DFT results

When a MoxW1−xTe2 (x = 0.75)/WS2 heterobilayer is calculated with r2SCAN+rVV10, the interfacial binding energy (E_b) is 17.48 meV Å⁻², the interface spacing is 3.673 Å and the interface dipole barrier is -0.031 eV.
We ran r2SCAN+rVV10 on a GeSe/PtSe2 heterobilayer and found that its interfacial binding energy (E_b) is 20.10 meV Å⁻², its interface spacing is 3.206 Å and its interface dipole barrier is -0.146 eV.
We ran r2SCAN+rVV10 on a SnO/WTe2 heterobilayer and found that its interfacial binding energy (E_b) is 13.1 meV Å⁻², its interface spacing is 3.96 Å and its interface dipole barrier is -0.000932 eV.
We ran r2SCAN+rVV10 on a MgCl2/Bi2Te3 heterobilayer and found that its interfacial binding energy (E_b) is 9.74 meV Å⁻², its interface spacing is 3.65 Å and its interface dipole barrier is -0.0820 eV.
When a MoSe2/PtTeSe heterobilayer is calculated with r2SCAN+rVV10, the interfacial binding energy (E_b) is 16.3 meV Å⁻², the interface spacing is 3.47 Å and the interface dipole barrier is -0.122 eV.
We ran r2SCAN+rVV10 on a SrFI/BiClTe heterobilayer and found that its interfacial binding energy (E_b) is 9.38 meV Å⁻², its interface spacing is 3.86 Å and its interface dipole barrier is -0.0683 eV.
When In2Se3-tet on HfNCl is calculated with r2SCAN+rVV10, the interfacial binding energy (E_b) is 11.9 meV Å⁻², the interface spacing is 3.45 Å and the interface dipole barrier is 0.0655 eV.
We ran r2SCAN+rVV10 on a MoxW1−xS2 (x = 0.75)/PtSTe heterobilayer and found that its interfacial binding energy (E_b) is 16.2 meV Å⁻², its interface spacing is 3.65 Å and its interface dipole barrier is 0.131 eV.